HSE06 run on potassium digermanate (K2Ge2O5) (C2/c) finished: heat of formation = -1.8 eV atom⁻¹
r2SCAN+rVV10 run on Pt(111) grown on PtSe2(0001) finished: ideal work of separation = 1.61 J/m2, minimum atom–atom distance between film and substrate = 2.37 Å, contact potential difference Φ(Pt) − Φ(PtSe2) = 0.865 eV
r2SCAN run on Ta2Nb3Al (Cmmm) finished: tantalum 5d occupation number per atom = 4.0, EF-referenced center of mass of the occupied Ta 5d partial DOS = -1.66 eV, niobium 4d occupation number per atom = 4.3, EF-referenced center of mass of the occupied Nb 4d partial DOS = -1.83 eV, aluminum 3p occupation number per atom = 2.3, EF-referenced center of mass of the occupied Al 3p partial DOS = -2.57 eV
r2SCAN run on SrMgSe2 (R-3m), +1.5% biaxial strain in the (0001) plane finished: strain component in the direction normal to (0001) = -1.019 %
r2SCAN+rVV10 run on monoclinic indium(II) selenide, T = 300 K finished: median phonon mean free path for heat conduction = 40 nm, median vg (heat carriers) = 1.8 km/s, median lifetime of the phonons responsible for heat conduction = 22 ps
r2SCAN with spin–orbit coupling run on CaAs (P-62m), hole carriers (remark: The undoped crystal's own electrons and holes change the coefficient by 10 μV/K or more up to 10¹⁹ per cm³ at 300 K, up to 10²⁰ at 600 K and up to 10²⁰ at 900 K, and the second set's often at heavier doping and lower temperature too. Those values, of which some even have their sign reversed, hang on the gap, and on giving electrons and holes the same relaxation time. r2SCAN can close a real gap. HSE06 gives these bands a gap of 0.27 eV) finished: maximum PF/τ at 600 K with a Seebeck coefficient of at least 100 μV/K in magnitude = 11 ×10¹⁰ W/(m K² s), maximum PF/τ at 900 K with a Seebeck coefficient of at least 100 μV/K in magnitude = 21 ×10¹⁰ W/(m K² s)
HSE06 run on Na2BaSrSb2 (P-4m2), constrained to the Na2BaSrAs2 lattice finished: lowest optical phonon frequency at Γ (imaginary shown as negative) = 57.27 cm-1
r2SCAN run on Li3YMg4 (P4/mmm), (104) surface finished: work function = 3.6 eV
r2SCAN run on AgSbSe2 (R-3m) finished: real part of the dielectric constant at a wavelength of 633 nm = 21, imaginary part of the dielectric function at 633 nm = 44
PBEsol run on HfTiGe4 (Amm2), -1.2% biaxial strain in the (001) plane finished: mean density of states in a window of roughly ±0.2 eV centred on EF = 0.321 states/eV per atom, energy relative to the unstrained structure = 3.782 meV per atom, mean in-plane stress σ∥ (positive = tensile) = -3.148 GPa
PBEsol run on PbCrF6 (I4/m) finished: net magnetic moment μ = 0.2 μB/atom
r2SCAN+rVV10 run on BaYCuTe3 (P21/m) finished: minimum Cu–Te interatomic distance = 2.65 Å, minimum Y–Te interatomic distance = 3.01 Å, minimum Ba–Te interatomic distance = 3.45 Å
r2SCAN run on BaRhPdSn2 (P4/nmm) finished: imaginary part of the interband dielectric function at 3 eV = 5.6, imaginary part of the interband dielectric function at 5 eV = 6.5
r2SCAN run on NaSn4(PO4)3 (R3c) finished: bulk modulus = 18 GPa
r2SCAN run on TiFe3 (Cmcm) finished: Ti 3d partial density of states at the Fermi level per eV per Ti atom = 0.41, Fe 3d partial density of states at the Fermi level per eV per Fe atom = 0.54
HSE06 run on AuAgSb4 (P2/m) (remark: without LO-TO splitting) finished: highest phonon wavenumber at q = 0 (without LO–TO splitting) = 140 cm-1
MS0 run on Ag7In2 (P-3m1) finished: mean density of states in a window of roughly ±0.2 eV centred on EF = 0.271 states/eV per atom
HSE06 run on BaMgAgGa (R3m), under uniaxial strain of +1.2% in the [0001] direction finished: mean density of states in a window of roughly ±0.2 eV centred on EF = 0.502 states/eV per atom, mean carrier speed at the Fermi energy = 4.350 10⁵ m/s
r2SCAN and r2SCAN+rVV10 run on Sr5CaS6 (C2/m) finished: static dielectric constant = 10
r2SCAN+rVV10 with HSE06 band edges run on MgZnSe2 (Pmn21), interstitial H, in the growth that favours it most finished: defect formation energy ΔHD,q (q = +1, EF = EV) = 0.57 eV, defect formation energy ΔHD,q (q = 0, EF = EV) = 2.71 eV, defect formation energy ΔHD,q (q = -1, EF = EV) = 3.79 eV
MVS run on Na2SrPbI6 (R3) finished: direction-averaged hole mass mh (harmonic mean) = 2.022 m_e
r2SCAN run on LaCo8P5 (Pmmn) finished: relative change in magnetic moment per unit volumetric strain, (dM/M)/(dV/V) = 2.48, inverse volume compressibility = 183 GPa
r2SCAN with spin–orbit coupling run on Al2GeTe4 (I-4) (remark: The undoped crystal's own electrons and holes change the coefficient by 10 μV/K or more up to 10¹⁸ per cm³ at 600 K and up to 10¹⁹ at 900 K, and the second set's often at heavier doping and lower temperature too. Those values hang on the gap, and on giving electrons and holes the same relaxation time. r2SCAN usually makes a gap too narrow. HSE06 gives these bands a gap of 0.88 eV) finished: undoped electrical conductivity over relaxation time at 300 K = 2.5e-05 ×10¹⁸ per Ω m s, undoped electrical conductivity over relaxation time at 600 K = 0.026 ×10¹⁸ per Ω m s, undoped electrical conductivity over relaxation time at 900 K = 0.34 ×10¹⁸ per Ω m s
PBEsol run on IrPd3 (Pm-3m) finished: intrinsic resistivity at 300 K = 6 μΩ·cm